Computed values

When Y2Ge3 [Immm] is calculated with r²SCAN, the unit cell volume (10 atoms) is 218.1 Å³.
We ran PBEsol on europium hexaboride (EuB6) [Pm-3m] and found that its unit-cell volume (7 atoms) is 70.27 Å³.
When LaPd [P6_3/mmc] is calculated with rev-vdW-DF2, the unit-cell volume (4 atoms) is 108.7 Å³.
We ran HSE06 on CdZn3Hg2S5Se [Cm] and found that its unit cell volume is 556.9 Å³, its number of formula units Z is 2 and its volume per atom is 23.20 Å³.
We ran HSE06 on BiAsO3 [P2_1/c] and found that its cell volume V (Z = 4) is 326.0 Å³.
We ran PBE on chalcopyrite ZGP and found that its cell volume is 328.0 Å³ and its number of formula units Z is 4.
We ran r2SCAN+rVV10 on strontium hydroxide bromide (Sr(OH)Br) [P2_13] and found that its volume of the unit cell is 303.8 Å³ and its number of atoms in the cell is 16.
We ran BLYP on ZrTiSi [P-62m] and found that its conventional cell volume (9 atoms) is 164.9 Å³.
When SbP2 [P2_1/m] is calculated with PBE+D3(BJ), the cell volume (6 atoms) is 118.1 Å³ and the volume per atom is 19.68 Å³.
We ran r2SCAN+rVV10 on FrRb2I3 [P-3m1] and found that its unit cell volume is 312.8 Å³ and its number of atoms in the cell is 6.
We ran SG4 on magnesium germanium diphosphide (MgGeP2) [I-42d] and found that its unit cell volume is 347.5 Å³ and its number of formula units Z is 4.
We ran RPBE on Ti2TaAl5 [P4/mmm] and found that its conventional cell volume is 132.0 Å³ and its number of atoms in the cell is 8.
We ran LDA on Pb2Ge7Si3 [P3m1] and found that its unit cell volume is 287.4 Å³ and its number of formula units Z is 1.
When BaCr5Fe3 [Amm2] is calculated with r²SCAN, the conventional cell volume is 665.3 Å³ and the number of atoms in the cell is 36.
When La3Ni8Sn [R3m] is calculated with r²SCAN, the unit cell volume (hexagonal axes) is 566.3 Å³, the number of atoms in the cell is 36 and the volume per atom is 15.73 Å³.
When Ba4CrTiS8 [Pmc2_1] is calculated with r²SCAN, the volume of the unit cell is 765.5 Å³ and the number of atoms in the cell is 28.
We ran r2SCAN+U on CeNb2O6 [Cmmm] and found that its unit cell volume is 494.3 Å³ and its number of formula units Z is 4.
When Ti4MnPd3 [P4/mmm] is calculated with MACE-MPA-0 (machine-learned potential), the volume of the conventional unit cell is 120.4 Å³ and the number of formula units Z is 1.
When LiSiC [P-3m1] is calculated with r2SCAN+rVV10, the conventional cell volume (6 atoms) is 74.34 Å³.
When ScPt2Ge [Cmcm] is calculated with r²SCAN, the unit cell volume is 266.2 Å³ and the number of atoms in the cell is 16.
When KSrCaBiO5 [Imm2] is calculated with PBEsol, the conventional cell volume is 289.9 Å³ and the number of formula units Z is 2.
When CsRb3TeHI [Imm2] is calculated with HSE06, the unit-cell volume (14 atoms) is 612.1 Å³ and the volume per atom is 43.72 Å³.
We ran PET-OMAD-S (machine-learned potential) on Ti2Zr4B3C [C2] and found that its unit cell volume (Z = 2) is 302.5 Å³.
When NiAuPb2 [P-3m1] is calculated with PET-OMat-S (machine-learned potential), the conventional cell volume is 89.87 Å³ and the number of formula units Z is 1.